- Pb4SnSSe4(110) surface (space group I4/m), 13.5 Å thick film: DFT (LDA) (remark: doubtful: it includes the strain energy of another functional's geometry) surface energy 0.42 J/m²
- Zn2SnGeN4 (space group Pc), (110) surface: r2SCAN+rVV10 (remark: may be polar) surface energy 1.94 J/m²
- BaCu2Al3(100) surface (space group Cmcm): r2SCAN+rVV10 surface energy 1.17 J/m²
- Y3GaC(221) surface (space group Pm-3m): DFT-r2SCAN surface energy 1.46 J/m²